Calculated properties

Within DFT-PBEsol, tetragonal Ga$_{5}$N$_{2}$As$_{3}$ (space group I$\bar{4}$m2, #119) is found to have a conventional cell volume of 347.7 Å³ and a number of formula units Z of 2.
Within r2SCAN+D3(BJ), trigonal Pt$_{4}$Se$_{7}$S (space group P3m1, #156) is found to have a volume of the conventional unit cell of 249.4 Å³ and a number of formula units Z of 1.
Within DFT-PBE, tetragonal Mg$_{3}$ZnS$_{2}$Se$_{2}$ (space group I4/mmm, #139) is found to have a unit-cell volume of 304.6 Å³ and a number of formula units Z of 2.
monoclinic NiPd$_{2}$Sb$_{4}$ (space group C2/m, #12) was studied in DFT (r2SCAN), where its cell volume V (14 atoms) equals 292.5 Å³ and its volume per atom equals 20.89 Å³.
Within PET-OMAD-S+D3(BJ) (machine-learned potential), NaCaAlH6 (space group F-43m) is found to have a volume of the conventional unit cell (36 atoms) of 334.8 Å³.
Within DFT-PBEsol, Zn2As2O7 (space group C2/c) is found to have a cell volume V of 547.2 Å³, a number of atoms in the cell of 44 and a volume per atom of 12.44 Å³.
rhombohedral InAl$_{4}$P$_{3}$As$_{2}$ (space group R3m, #160) was studied in DFT-PBE, where its unit-cell volume (hexagonal axes) equals 689.0 Å³, its number of atoms in the cell equals 30 and its volume per atom equals 22.97 Å³.
CdI2-type SiS2 (space group P-3m1) was studied in PET-OMAD-S+D3(BJ) (machine-learned potential), where its cell volume V (Z = 1) equals 50.25 Å³.
SrMoPO2 (space group P4/mmm) was studied in MS-B86bl, where its volume of the unit cell (Z = 1) equals 79.65 Å³.
Within PET-OMat-S (machine-learned potential), Ti2WAl3 (space group Cmmm) is found to have a volume of the unit cell of 190.4 Å³ and a number of atoms in the cell of 12.
orthorhombic chromium tetraboride (space group Pnnm, #58) was studied in revTPSS, where its unit-cell volume (10 atoms) equals 72.28 Å³.
Within DFT-PBE, TaTi3Si3Ge (space group Pm) is found to have a volume of the unit cell (8 atoms) of 123.5 Å³ and a volume per atom of 15.44 Å³.
Within DFT (r2SCAN), monoclinic Al$_{2}$Si$_{2}$O$_{7}$ (space group C2/m, #12) is found to have a unit cell volume of 215.2 Å³ and a number of formula units Z of 2.
Within DFT-PBE, triclinic SrHo$_{5}$IO$_{12}$ (space group P1, #1) is found to have a unit-cell volume (19 atoms) of 270.8 Å³.
Within MACE-MPA-0 (machine-learned potential), Pt7Ni (space group P2/m) is found to have a unit cell volume of 121.7 Å³, a number of formula units Z of 1 and a volume per atom of 15.22 Å³.
Within PET-OMat-S (machine-learned potential), tetragonal LaYIr$_{2}$B$_{2}$N$_{2}$ (space group P4mm, #99) is found to have a unit cell volume of 110.0 Å³ and a number of formula units Z of 1.